Calculated properties

r²SCAN run on BaCuScSe3 in Cmcm, at a temperature of 300 K finished: lattice thermal conductivity along the a axis within a single 100 nm grain = 2.6 W/(m·K), lattice thermal conductivity along the b axis within a single 100 nm grain = 1.1 W/(m·K), intragrain lattice thermal conductivity along c for a grain size of 100 nm = 1.6 W/(m·K)
r²SCAN run on CuCrS2 in R3m, neutral Cr_Cu center, supercell size: 28 atoms finished: net spin magnetic moment per cell = 24.02 Bohr magnetons, highest spin magnetic moment among all atomic sites = 3.244 Bohr magnetons
r²SCAN run on TaNb in Fd-3m finished: unscreened plasma frequency = 8.69 eV, r.m.s. Fermi speed = 6.32 ×10⁵ m/s, ρλ = 4.30 ×10⁻¹⁶ Ω m²
r²SCAN+rVV10 run on KGaSb4 in Pnma finished: formation energy per atom = -0.3 eV atom⁻¹